Computed values

At the HSE06 level, SSeTe₄Zn₆ (space group No. 8) shows a formation energy of -0.6 eV/atom.
At the MS-PBEl level, SnSb3 (space group R-3m) shows a formation energy of 0.0 eV/atom.
At the r2SCAN level, Ca₆Ni₂Sn (space group No. 71) shows a formation energy of -0.2 eV/atom.
At the PBEsol level, La4PdAuSn8 (space group Cm) shows a formation energy of -0.8 eV/atom.
At the r2SCAN level, B₂Pd₃Pt₃ (space group No. 63) shows a formation energy of -0.2 eV/atom.
At the SevenNet-l3i5 (machine-learned potential) level, GaSc₂Zr (space group No. 123) shows a formation energy of -0.3 eV/atom.
According to r2SCAN, H₃Rh (space group No. 129) has a formation energy of 0.0 eV/atom.
At the PBEsol level, Sc2GaGeO2 (space group P4/mmm) shows a formation energy of -2.1 eV/atom.
According to r2SCAN, Ga₂Ni₂Pd (space group No. 127) has a formation energy of -0.4 eV/atom.
According to PBEsol, higher manganese silicide Mn₁₅Si₂₆ has a formation energy of -0.5 eV/atom.
At the SCAN level, InPdSc (space group No. 63) (remark: doubtful: it includes the strain energy of another functional's geometry) shows a formation energy of -0.8 eV/atom.
According to r2SCAN+rVV10, CuSb₃Sn₂ (space group No. 9) has a formation energy of 0.0 eV/atom.
According to BLYP, perovskite potassium trifluorocobaltate(II) (space group No. 221) has a formation energy of -2.3 eV/atom.
According to r2SCAN+rVV10, RbLuNiS3 (space group P21/m) has a formation energy of -1.5 eV/atom.
According to r2SCAN+rVV10, BaMgS₄Sn (space group No. 43) has a formation energy of -1.5 eV/atom.
At the r2SCAN level, Ti4Rh5In (space group P4/mmm) shows a formation energy of -0.8 eV/atom.
According to r2SCAN+D4, a sheet of CuB2C8N8 has a formation energy of 0.3 eV/atom.
At the HSE06 level, CaKO₄RbSn (space group No. 82) shows a formation energy of -1.9 eV/atom.
At the r2SCAN level, AsCs₅Mo₄O₁₆ (space group No. 1) shows a formation energy of -2.1 eV/atom.
At the r2SCAN+D3(BJ) level, calcium trisulfide (space group No. 41) (remark: doubtful: it includes the strain energy of another functional's geometry) shows a formation energy of -1.3 eV/atom.
According to r2SCAN+rVV10, Rb4ZnP2 (space group R-3m) has a formation energy of -0.5 eV/atom.
According to r2SCAN+rVV10, Sb₄Se₈Si (space group No. 216) has a formation energy of -0.3 eV/atom.
According to r2SCAN+U, Cs2Cu3CrF12 (space group R-3m) has a formation energy of -2.4 eV/atom.
According to r2SCAN+rVV10, TlHgInF2 (space group P21/m) has a formation energy of -1.5 eV/atom.